First-principles data

crystal; symmetry; theory; energy above the convex hull [meV atom⁻¹]; E_coh per atom [eV/atom]; total DOS at the Fermi energy [per eV per atom]; γ_bare [mJ/(mol K²)]; crystal density [g/cc]
Ti₆MoNi₅; Immm, #71; r2SCAN; 45; 5.06; 1.11; 31.3; 6.81